[Eliashberg theory (on r²SCAN's linear response, with PBEsol's spin-orbit correction)] TaW (No. 227): γ (r2SCAN, with SOC correction if any) = 5.19 mJ/(mol K²), anisotropic Migdal–Eliashberg critical temperature Tc (r²SCAN, SOC-corrected where applicable) = 0.3 K, λ = 0.40, r2SCAN superconducting transition temperature from isotropic Eliashberg theory including any spin-orbit correction = 0.2 K, defect-free London length λL calculated with r2SCAN, including the spin-orbit correction if any = 31 nm, clean-limit coherence length (r2SCAN, with any SOC correction) = 2741 nm
[r²SCAN with the coupling to phonons] Mg₆RhAg₅ (No. 71): γ (r2SCAN, with SOC correction if any) = 12.07 mJ/(mol K²)
[r²SCAN with the coupling to phonons] BaZnIn (No. 62), spin-orbit: if heavy: γ (r2SCAN, with SOC correction if any) = 9.81 mJ/(mol K²)
[r²SCAN with the coupling to phonons] CuBe4 (I4/m), spin-orbit: if heavy: γ (r2SCAN, with SOC correction if any) = 3.10 mJ/(mol K²)
[r²SCAN with the coupling to phonons] β′-AgZn: γ (r2SCAN, with SOC correction if any) = 1.54 mJ/(mol K²)
[Eliashberg theory (on r²SCAN's linear response, with PBEsol's spin-orbit correction)] CaTi₃Bi₄ (No. 69): γ (r2SCAN, with SOC correction if any) = 9.87 mJ/(mol K²), anisotropic Migdal–Eliashberg critical temperature Tc (r²SCAN, SOC-corrected where applicable) = 0.0 K, λ = 0.29, isotropic Migdal–Eliashberg critical temperature = 0.0 K, λ⟨ω²⟩ (r2SCAN, with any SOC correction) = 111 meV², Allen-Dynes logarithmic average frequency ωln (r2SCAN, any SOC correction included) = 15.2 meV
[Eliashberg theory (on r²SCAN's linear response, with PBEsol's spin-orbit correction)] HfTiN₂ (No. 166): γ (r2SCAN, with SOC correction if any) = 6.59 mJ/(mol K²), anisotropic Migdal–Eliashberg critical temperature Tc (r²SCAN, SOC-corrected where applicable) = 11.5 K, λ = 0.80, isotropic Migdal–Eliashberg critical temperature = 10.6 K, relative spread of the superconducting gap over the Fermi surface (r2SCAN, with any SOC correction) = 48 %, defect-free London length λL = 38 nm
[Eliashberg theory (on r²SCAN's linear response, with PBEsol's spin-orbit correction)] Ba2Hg (I4/mmm): γ (r2SCAN, with SOC correction if any) = 8.85 mJ/(mol K²), anisotropic Migdal–Eliashberg critical temperature Tc (r²SCAN, SOC-corrected where applicable) = 0.0 K, λ = 0.36, isotropic Migdal–Eliashberg critical temperature = 0.0 K, λ⟨ω²⟩ (r2SCAN, with any SOC correction) = 16 meV², Allen-Dynes logarithmic average frequency ωln (r2SCAN, any SOC correction included) = 5.8 meV
[Eliashberg theory (on r²SCAN's linear response, with PBEsol's spin-orbit correction)] Th₂CN (No. 123): γ (r2SCAN, with SOC correction if any) = 6.41 mJ/(mol K²), anisotropic Migdal–Eliashberg critical temperature Tc (r²SCAN, SOC-corrected where applicable) = 7.0 K, λ = 0.73, isotropic Migdal–Eliashberg critical temperature = 8.6 K, relative spread of the superconducting gap over the Fermi surface (r2SCAN, with any SOC correction) = 48 %, defect-free London length λL calculated with r2SCAN, including the spin-orbit correction if any = 57 nm
[r²SCAN with the coupling to phonons] Sc4AsS3 (R-3m), spin-orbit: if heavy: γ (r2SCAN, with SOC correction if any) = 12.50 mJ/(mol K²)
[Eliashberg theory (on r²SCAN's linear response, with PBEsol's spin-orbit correction)] Lu₃S₄ (No. 65): γ (r2SCAN, with SOC correction if any) = 4.29 mJ/(mol K²), anisotropic Migdal–Eliashberg critical temperature Tc (r²SCAN, SOC-corrected where applicable) = 0.1 K, λ = 0.26, r2SCAN superconducting transition temperature from isotropic Eliashberg theory including any spin-orbit correction = 0.0 K, λ⟨ω²⟩ (r2SCAN, with any SOC correction) = 122 meV², Allen–Dynes logarithmic average frequency = 16.6 meV
[r²SCAN with the coupling to phonons] TiNb₄O₅ (No. 123), spin-orbit: if heavy: γ (r2SCAN, with SOC correction if any) = 9.79 mJ/(mol K²)